Simulation summary

r²SCAN run on Rb2NbF6 (No. 164), O substitutional on F, 8.33% O finished: density of states within about 0.4 eV of the Fermi level = 0.593 states/eV per atom
GGA-PBEsol run on La2Zn5Al3 (No. 21) finished: density of states within about 0.4 eV of the Fermi level = 0.436 states/eV per atom
DFT-LDA run on CaLaInSn (F-43m), neutral Ca-on-Sn antisite, 32-atom cell finished: density of states within about 0.4 eV of the Fermi level = 0.715 states/eV per atom
r²SCAN run on Y5Ru4Ga (No. 123), neutral Y vacancy (14-fold site), 40-atom cell (remark: doubtful: a label or description may not fit the structure that was computed) finished: density of states within about 0.4 eV of the Fermi level = 0.666 states/eV per atom
SOGGA run on AgCuIn4 (No. 66), neutral In vacancy (site 2 of 2), 36-atom cell finished: density of states within about 0.4 eV of the Fermi level = 0.360 states/eV per atom
HISS run on La2Ag4InGa3 (No. 115), neutral La vacancy, 30-atom cell finished: density of states within about 0.4 eV of the Fermi level = 0.436 states/eV per atom
GGA-PBEsol run on Ti3Sb (I4/mmm), Si substituting for Sb, 1 in 9 finished: density of states within about 0.4 eV of the Fermi level = 1.262 states/eV per atom, largest spin moment on one atom = 0.000 μB
HSE run on rock-salt ScSe (Fm-3m) finished: density of states within about 0.4 eV of the Fermi level = 0.460 states/eV per atom
r²SCAN+rVV10 run on Cr3MnSe8 (No. 166), -1.5% biaxial strain in the (0001) plane finished: density of states within about 0.4 eV of the Fermi level = 0.427 states/eV per atom, spin polarisation near the Fermi level = 56.35 %, largest spin moment on one atom = 3.293 μB, energy relative to the unstrained cell = 3.346 meV/atom, mean in-plane stress, positive in tension = -1.649 GPa
GGA-PBEsol run on Ca3InO (No. 221) finished: density of states within about 0.4 eV of the Fermi level = 0.547 states/eV per atom
MS0 run on Sr2Bi2Se7 (No. 74) finished: density of states within about 0.4 eV of the Fermi level = 0.276 states/eV per atom
r²SCAN run on NbV3Pd8 (C2/m), on the lattice of Ta3NbPd8 finished: density of states within about 0.4 eV of the Fermi level = 0.826 states/eV per atom, spin polarisation near the Fermi level = 21.16 %, largest spin moment on one atom = 1.709 μB
PBEsol+SOC run on GaPV2O8 (No. 12) finished: density of states within about 0.4 eV of the Fermi level = 0.398 states/eV per atom, largest spin moment on one atom = 0.897 μB, largest orbital moment on one atom, in size = 0.018 μB
BLYP run on TaPdCu4 (No. 216) finished: density of states within about 0.4 eV of the Fermi level = 0.465 states/eV per atom
r²SCAN run on Y3VPd12 (No. 123), neutral Y-on-Pd antisite defect (site 2 of 5), 32-atom cell finished: density of states within about 0.4 eV of the Fermi level = 0.417 states/eV per atom, spin polarisation near the Fermi level = 27.60 %, net spin moment of the cell = 4.354 μB, largest spin moment on one atom = 2.167 μB
DFT-LDA run on Zn2SbTi3O8 (No. 166), +2% biaxial strain in the (10-10) plane, other dimensions held finished: density of states within about 0.4 eV of the Fermi level = 0.383 states/eV per atom
BEEF-vdW run on D019 WCo3 finished: density of states within about 0.4 eV of the Fermi level = 0.833 states/eV per atom, spin polarisation near the Fermi level = -7.67 %, largest spin moment on one atom = 0.389 μB
GGA-PBEsol run on Ti5Si3 (P63/mcm), C substituting for Si, 8.33% C finished: density of states within about 0.4 eV of the Fermi level = 0.704 states/eV per atom
vdW-DF-cx run on Zr3Ta4C7 (No. 160), -3% biaxial strain in the (0001) plane finished: density of states within about 0.4 eV of the Fermi level = 0.270 states/eV per atom
r²SCAN+SOC run on TaNb2Mo2W6 (Cm), -3% biaxial strain in the (100) plane finished: density of states within about 0.4 eV of the Fermi level = 0.412 states/eV per atom
MVS run on Ge6Si3C (No. 8), Sn substitutional on Ge (site 3 of 6), 1 in 18 finished: density of states within about 0.4 eV of the Fermi level = 0.046 states/eV per atom
r²SCAN run on WFeB2 (Pnma) finished: density of states within about 0.4 eV of the Fermi level = 0.429 states/eV per atom
mBEEF run on MnIr2Co (No. 123) finished: density of states within about 0.4 eV of the Fermi level = 0.941 states/eV per atom, spin polarisation near the Fermi level = 16.50 %, largest spin moment on one atom = 3.197 μB
WC run on Ba2AgCu (No. 2), neutral Ba vacancy (7-fold site), 32-atom cell finished: density of states within about 0.4 eV of the Fermi level = 0.662 states/eV per atom